Rh3Pt3Zn2 intermetallic in #47
functional: r2SCAN meta-GGA
bare plasma frequency ωpl: 5.45 eV
Fermi-surface rms average of vF: 4.89 ×10⁵ m/s
ρ0 × λ: 9.03 ×10⁻¹⁶ Ω m²
smallest principal plasma frequency: 4.91 eV
largest principal value of ωp: 5.75 eV
electrical resistivity times electron mean free path (ρ·λ) for transport along the best axis: 8.30 ×10⁻¹⁶ Ω m²

Y3Pd4In7 intermetallic in #12
functional: r2SCAN meta-GGA
bare plasma frequency ωpl: 3.54 eV
Fermi-surface rms average of vF: 4.98 ×10⁵ m/s
ρ0 × λ: 20.9 ×10⁻¹⁶ Ω m²
smallest principal plasma frequency: 2.57 eV
largest principal value of ωp: 4.79 eV
electrical resistivity times electron mean free path (ρ·λ) for transport along the best axis: 11.6 ×10⁻¹⁶ Ω m²

calcium palladium copper antimonide Ca2PdCu3Sb4 in #115
functional: r2SCAN meta-GGA
bare plasma frequency ωpl: 3.98 eV
Fermi-surface rms average of vF: 6.21 ×10⁵ m/s
ρ0 × λ: 21.5 ×10⁻¹⁶ Ω m²
smallest principal plasma frequency: 3.42 eV
largest principal value of ωp: 4.24 eV
electrical resistivity times electron mean free path (ρ·λ) for transport along the best axis: 19.5 ×10⁻¹⁶ Ω m²

sodium trichloride (NaCl3) in #223
functional: r2SCAN meta-GGA
bare plasma frequency ωpl: 4.62 eV
Fermi-surface rms average of vF: 6.83 ×10⁵ m/s
ρ0 × λ: 18.7 ×10⁻¹⁶ Ω m²

Ti6C2ON3 in #12
functional: r2SCAN meta-GGA
bare plasma frequency ωpl: 4.10 eV
Fermi-surface rms average of vF: 4.94 ×10⁵ m/s
ρ0 × λ: 15.3 ×10⁻¹⁶ Ω m²
smallest principal plasma frequency: 2.95 eV
largest principal value of ωp: 5.30 eV
electrical resistivity times electron mean free path (ρ·λ) for transport along the best axis: 9.70 ×10⁻¹⁶ Ω m²

ditantalum silicide (Ta2Si) in #62
functional: r2SCAN meta-GGA
bare plasma frequency ωpl: 3.52 eV
Fermi-surface rms average of vF: 5.03 ×10⁵ m/s
ρ0 × λ: 20.9 ×10⁻¹⁶ Ω m²
smallest principal plasma frequency: 2.97 eV
largest principal value of ωp: 3.84 eV
electrical resistivity times electron mean free path (ρ·λ) for transport along the best axis: 17.4 ×10⁻¹⁶ Ω m²

LiIrGe in P4/nmm
functional: r2SCAN meta-GGA
bare plasma frequency ωpl: 3.24 eV
Fermi-surface rms average of vF: 5.76 ×10⁵ m/s
ρ0 × λ: 28.9 ×10⁻¹⁶ Ω m²
smallest principal plasma frequency: 1.76 eV
largest principal value of ωp: 3.77 eV
electrical resistivity times electron mean free path (ρ·λ) for transport along the best axis: 22.0 ×10⁻¹⁶ Ω m²

Hf2WPd intermetallic in #123
functional: r2SCAN meta-GGA
bare plasma frequency ωpl: 4.94 eV
Fermi-surface rms average of vF: 5.24 ×10⁵ m/s
ρ0 × λ: 11.2 ×10⁻¹⁶ Ω m²
smallest principal plasma frequency: 4.02 eV
largest principal value of ωp: 5.34 eV
electrical resistivity times electron mean free path (ρ·λ) for transport along the best axis: 9.50 ×10⁻¹⁶ Ω m²

FeCo intermetallic in #227
functional: r2SCAN meta-GGA
bare plasma frequency ωpl: 7.24 eV
Fermi-surface rms average of vF: 5.73 ×10⁵ m/s
ρ0 × λ: 7.22 ×10⁻¹⁶ Ω m²
spin polarisation of the current: 64 %

Ca2Cu4As3P in P-4m2
functional: r2SCAN meta-GGA
bare plasma frequency ωpl: 4.46 eV
Fermi-surface rms average of vF: 6.31 ×10⁵ m/s
ρ0 × λ: 17.2 ×10⁻¹⁶ Ω m²
smallest principal plasma frequency: 2.17 eV
largest principal value of ωp: 5.24 eV
electrical resistivity times electron mean free path (ρ·λ) for transport along the best axis: 12.7 ×10⁻¹⁶ Ω m²

scandium silver phosphide Sc4AgP in #216
functional: r2SCAN meta-GGA
bare plasma frequency ωpl: 1.17 eV
Fermi-surface rms average of vF: 1.18 ×10⁵ m/s
ρ0 × λ: 47.5 ×10⁻¹⁶ Ω m²
spin polarisation of the current: -6 %

MnPt2Zn8 in Immm
functional: r2SCAN meta-GGA
bare plasma frequency ωpl: 4.31 eV
Fermi-surface rms average of vF: 6.00 ×10⁵ m/s
ρ0 × λ: 17.6 ×10⁻¹⁶ Ω m²
smallest principal plasma frequency: 3.05 eV
largest principal value of ωp: 5.87 eV
electrical resistivity times electron mean free path (ρ·λ) for transport along the best axis: 10.6 ×10⁻¹⁶ Ω m²

manganese iron gold nitride MnFe2AuN in #123
functional: r2SCAN meta-GGA
bare plasma frequency ωpl: 3.13 eV
Fermi-surface rms average of vF: 3.87 ×10⁵ m/s
ρ0 × λ: 23.8 ×10⁻¹⁶ Ω m²
smallest principal plasma frequency: 3.07 eV
largest principal value of ωp: 3.25 eV
electrical resistivity times electron mean free path (ρ·λ) for transport along the best axis: 23.4 ×10⁻¹⁶ Ω m²

nickel gallium telluride NiGaTe in #166
functional: r2SCAN+rVV10
bare plasma frequency ωpl: 4.72 eV
Fermi-surface rms average of vF: 6.68 ×10⁵ m/s
ρ0 × λ: 15.0 ×10⁻¹⁶ Ω m²
smallest principal plasma frequency: 3.44 eV
largest principal value of ωp: 5.24 eV
electrical resistivity times electron mean free path (ρ·λ) for transport along the best axis: 12.2 ×10⁻¹⁶ Ω m²

ScMoAl intermetallic in #74
functional: r2SCAN meta-GGA
bare plasma frequency ωpl: 4.15 eV
Fermi-surface rms average of vF: 4.16 ×10⁵ m/s
ρ0 × λ: 12.7 ×10⁻¹⁶ Ω m²
smallest principal plasma frequency: 3.65 eV
largest principal value of ωp: 4.96 eV
electrical resistivity times electron mean free path (ρ·λ) for transport along the best axis: 9.88 ×10⁻¹⁶ Ω m²

Ba2BiGaO6 in Fm-3m
functional: r2SCAN meta-GGA
bare plasma frequency ωpl: 0.70 eV
Fermi-surface rms average of vF: 2.56 ×10⁵ m/s
ρ0 × λ: 421 ×10⁻¹⁶ Ω m²